Formula & Space group & Theory & Result \\
\hline
PdAl3F12 & P-1 & r2SCAN & volume of the conventional unit cell 176.6 Å³; number of formula units Z 1 \\
PbZrO4 & I41/a & r2SCAN & volume of the conventional unit cell (Z = 4) 292.1 Å³; volume per atom 12.17 Å³ \\
Tl$_{2}$Ag$_{2}$SnS$_{4}$ & Ibam, #72 & PBE & volume of the conventional unit cell (Z = 4) 957.4 Å³ \\
MgCuP & P4/nmm, #129 & PET-MAD-S 1.6 (machine-learned potential) & volume of the conventional unit cell 89.27 Å³; number of atoms in the cell 6 \\
RbCl$_{3}$ & P4/mmm, #123 & r²SCAN+rVV10 & volume of the conventional unit cell 157.1 Å³; number of atoms in the cell 4 \\
PdTa$_{2}$S$_{4}$Se$_{2}$ & C2/m, #12 & HSE06+D3(BJ) & volume of the conventional unit cell (Z = 2) 339.6 Å³ \\
KH$_{4}$F$_{5}$ & C2/m, #12 & r²SCAN+rVV10 & volume of the conventional unit cell 431.6 Å³; number of formula units Z 4 \\
Al$_{3}$B$_{4}$ & Immm, #71 & r2SCAN & volume of the conventional unit cell (Z = 2) 130.2 Å³ \\